[BLYP] tetragonal Ta2Ru (I4/mmm): volume of the conventional unit cell (6 atoms) = 104.4 Å³
[r2SCAN+U] cubic Mg2MoO4 (Fd-3m): volume of the conventional unit cell (Z = 8) = 621.0 Å³
[rev-vdW-DF2] trigonal AuScAsCl (P3m1): volume of the conventional unit cell (Z = 1) = 100.0 Å³
[PET-OMat-S (machine-learned potential)] Ti4Pd7Ge6 (Im-3m): volume of the conventional unit cell = 543.9 Å³, number of atoms in the cell = 34
[r²SCAN] rutile vanadium(IV) oxide: volume of the conventional unit cell = 58.57 Å³, number of atoms in the cell = 6
[PBE] cubic NbIn (Pm-3m): volume of the conventional unit cell (Z = 1) = 39.55 Å³
[vdW-DF-C09] tetragonal CdCuO2 (P4/mmm): volume of the conventional unit cell = 45.67 Å³, number of atoms in the cell = 4
[r²SCAN] Rb3Sm(BO3)2 (P-3m1): volume of the conventional unit cell (12 atoms) = 198.8 Å³, volume per atom = 16.57 Å³
[r²SCAN] tetragonal MgIn (I4_1/a): volume of the conventional unit cell (Z = 16) = 764.8 Å³, volume per atom = 23.90 Å³
[rigid-ion Morse (force field)] alpha-quartz silicon dioxide: volume of the conventional unit cell (Z = 3) = 114.1 Å³, volume per atom = 12.68 Å³
[BEEF-vdW] chalcopyrite copper aluminium diselenide: volume of the conventional unit cell = 363.7 Å³, number of formula units Z = 4
[PBE] tetragonal TiTaCN (P4/mmm): volume of the conventional unit cell (4 atoms) = 41.86 Å³
[r²SCAN] trigonal BaLa12Mn3Al4S28 (P3): volume of the conventional unit cell (Z = 1) = 1140 Å³
[r2SCAN-L] trigonal Ti6O (P-31m): volume of the conventional unit cell (7 atoms) = 106.7 Å³
[r²SCAN] orthorhombic NaAlF4 (sodium aluminum tetrafluoride) (Pnc2): volume of the conventional unit cell (Z = 2) = 137.0 Å³, volume per atom = 11.42 Å³
[r²SCAN] In2ZnTe2 (P21/m): volume of the conventional unit cell = 291.4 Å³, number of formula units Z = 2